Simulation summary

According to r2SCAN, Fe2Al [P-3m1] has a ΔE_hull of 0.0 meV per atom, a cohesive energy of 4.53 eV atom⁻¹, a density of states at the Fermi level of 0.37 per eV per atom, an unenhanced Sommerfeld coefficient γ of 2.64 mJ/(mol K²) and a mass density of 6.23 g/cm^3.

At the r2SCAN level, Cu3GeO4 [#8] shows a ΔE_hull of 122 meV per atom, a cohesive energy of 4.31 eV atom⁻¹, a density of states at the Fermi level of 0.36 per eV per atom, an unenhanced Sommerfeld coefficient γ of 6.72 mJ/(mol K²) and a mass density of 5.83 g/cm^3.